compound & symmetry & functional & E_above_hull [meV per atom] & cohesion energy [eV atom⁻¹] & DOS at the Fermi level [per eV per atom] & band-structure Sommerfeld coefficient γ$_{band}$ [mJ/(mol K²)] & ρ$_{calc}$ [g/cm³] & ΔH$_f$ (incl. SOC) [eV atom⁻¹] \\
\hline
Pa$_2$SBr$_2$ & R$\bar{3}$m & r2SCAN+rVV10 & 34 & 5.49 & 0.16 & 1.90 & 8.18 & -1.536 \\